DFT results

Within r2SCAN, the point defect Pb_Ge in GeSi4C4Sn (I-4, tetragonal) (1-in-4 replacement) is found to have a lattice parameter a of 7.469 Å, a unit cell dimension c of 4.792 Å, a mean distance between the dopant and its 4 nearest neighbours of 2.429 Å and a relative change in volume per atom of 1.858 %.

SmAu2Si2 (I4/mmm, tetragonal) was studied in r2SCAN (remark: metallic, and in good metals electrons carry most of the heat), where its carrier thermal conductivity at 300 K according to the Wiedemann–Franz law equals 46 W/(m·K), its K/G equals 2.32, its longitudinal sound velocity vL equals 4.31 km s⁻¹, its shear wave velocity equals 2.25 km s⁻¹, its Debye-averaged speed of sound equals 2.52 km s⁻¹, its Debye temperature θD equals 283 K and its minimum lattice thermal conductivity equals 0.70 W/(m·K).

Within r2SCAN, Zr6C2N (P4_2/mnm, tetragonal) is found to have a compression modulus of 168 GPa.

Within r²SCAN+rVV10 with HSE06 band edges, the point defect Cr_Mo in alpha-molybdenum(VI) oxide is found to have an emission FWHM at 300 K for hole capture in charge state -1 of 0.64 eV.

Within PBEsol, Ti5VAg8 (Cmmm, orthorhombic) ((001) plane strained biaxially by -1.2%) (remark: not the ground state) is found to have a maximum distance from Ti to its first-shell neighbors of 3.268 Å and a perpendicular strain ε⊥ along the (001) normal of 0.712 %.

Within r²SCAN+D3(BJ), 1T-titanium ditelluride (P-3m1, trigonal) is found to have a lowest Γ-point phonon frequency excluding acoustic modes (imaginary reported as negative) of 103.9 1/cm.

Within r2SCAN, La2Pd4AlSn3 (P-4m2, tetragonal) is found to have a zz component of the La electric-field-gradient tensor in its principal axis system of 3.39 ×10²¹ V/m², an asymmetry parameter of the electric field gradient at La of 0.58, a magnitude of CQ(La) of 16.9 MHz, a highest La NQR frequency of 3.50 MHz, a zz component of the Al electric-field-gradient tensor in its principal axis system of -1.12 ×10²¹ V/m² and an asymmetry parameter of the electric field gradient at Al of 0.00.

Within r²SCAN+rVV10, BiScSe3 (R3m, rhombohedral) is found to have a K/G of 1.68, a longitudinal sound velocity vL of 3.25 km s⁻¹, a shear wave velocity of 1.87 km s⁻¹, a Debye-averaged speed of sound of 2.08 km s⁻¹, a Debye temperature θD of 208 K and a minimum lattice thermal conductivity of 0.44 W/(m·K).

Within r2SCAN, a nearest-neighbor V_O–Al_Ge pair in alpha-quartz germania (P3_121, trigonal) (remark: a lower state of Al_Ge–v_O(+2) may be missing) is found to have a (+/2+) level relative to the valence band maximum of -0.23 eV.

Within HSE06, W substituting for Ir in Nb3Ir (Pm-3n) (1 in 8) is found to have a density of states N(E) averaged over approximately EF ± 0.4 eV of 0.481 states/eV per atom.

Hf2FeIr (P4/mmm) was studied in r2SCAN, where its ε″ (interband, 3 eV) equals 16 and its ε″ (interband, 5 eV) equals 11.

ZrOs/GaN(000-1) was studied in r2SCAN, where its specific interface energy γi equals 1.80 J/m2.

TaRhGe (Pnma) was studied in HSE06 + SOC, where its 300 K conductivity-to-relaxation-time ratio (undoped) equals 43 ×10¹⁸ per Ω m s, its 600 K conductivity-to-relaxation-time ratio (undoped) equals 47 ×10¹⁸ per Ω m s and its 900 K conductivity-to-relaxation-time ratio (undoped) equals 51 ×10¹⁸ per Ω m s.

Pd7Cu4In (P-1, triclinic) was studied in r2SCAN, where its zz component of the In electric-field-gradient tensor in its principal axis system equals 4.68 ×10²¹ V/m², its asymmetry parameter of the electric field gradient at In equals 0.44, its magnitude of CQ(In) equals 87.5 MHz and its highest In NQR frequency equals 14.3 MHz.

Within r2SCAN, NaCa2EuF8 (I4/mmm, tetragonal) is found to have a μ_Eu of 5.92 μB.

Na3La2CeTe6 (C2/m, monoclinic) was studied in r²SCAN+rVV10, where its mean atomic volume equals 33.9 Å³ per atom.

CuB3SeS3 (C2/m, monoclinic) was studied in r2SCAN, where its shear modulus G equals 59 GPa and its Young's modulus E equals 143 GPa.

Within vdW-DF2, a two-dimensional crystal of W2SeTe3 (P2_1/m, monoclinic) (N = 2 layers) is found to have an energy of cleavage of 0.29 J/m2.

Within r²SCAN+U, monoclinic double perovskite Lu2NiMnO6 (remark: without LO-TO splitting) is found to have a top zone-centre optical mode of 647 1/cm.

Within r2SCAN, RbLaO2 (R-3m, rhombohedral) is found to have a mean Rb Bader volume of 25.4 Å3, a mean La Bader volume of 19.5 Å3 and a mean O Bader volume of 17.1 Å3.

PbCdSnS3 (P3m1, trigonal) was studied in r2SCAN, where its lattice parameter a equals 4.070 Å, its unit cell dimension c equals 9.944 Å, its volumetric mass density equals 6.222 g cm⁻³ and its mean nearest-neighbour distance equals 2.841 Å.

V2AuGe (C2/c, monoclinic) was studied in r2SCAN, where its volumetric mass density equals 9.63 g cm⁻³, its energy relative to competing phases equals 265 meV atom⁻¹, its cohesive energy of the solid equals 4.22 eV/atom and its DOS at the Fermi level equals 0.47 per eV per atom.

Within PET-MAD-S 1.6 (machine-learned potential), MgZr2Zn (P4/mmm, tetragonal) is found to have a compression modulus of 73 GPa.

Within r2SCAN, cubic perovskite rubidium magnesium chloride is found to have a lowest Γ-point phonon frequency excluding acoustic modes (imaginary reported as negative) of 73.77 1/cm, an average ε∞ of 2.708, an isotropically averaged refractive index n(λ → ∞) of 1.646 and a birefringence n∥ − n⊥ relative to the optic axis of 0.000.